DFT results

Ag2 Sc3 Zn1 [P4/mmm] | r2SCAN | plasma frequency 4.49 eV | rms Fermi velocity 4.62 ×10⁵ m/s | resistivity times mean free path 11.6 ×10⁻¹⁶ Ω m² | lowest plasma frequency 4.45 eV | highest plasma frequency 4.51 eV | resistivity times mean free path along best axis 11.4 ×10⁻¹⁶ Ω m²
Ga4 La3 Zn2 [C2/m] | r2SCAN | elastic constant (C46) -3.7 GPa
Ba4 Ca5 [I4/mmm] | r2SCAN | density 2.64 g/cm³
Bi3 Rb1 S5 [Pnma] | r2SCAN+rVV10 | elastic constant (C44) 10.1 GPa | elastic constant (C55) 19.9 GPa | elastic constant (C66) 13.3 GPa
Ca1 P2 Pd4 Sn1 [P4/mmm] | r2SCAN | electrons per atom (filled shells, P 3p) 3.8 | band centre from the Fermi level (filled shells, P 3p) -4.65 eV
half-Heusler LuPtBi [F-43m] | HSE06+D3 | energy of formation -1.19 eV per atom
Al1 I6 Sb1 [C2/m] | r2SCAN+rVV10 | shear modulus 6 GPa | Young's modulus 14 GPa
Al1 Ga2 Ni2 [P-3m1] | r2SCAN | volume 13.5 Å³ per atom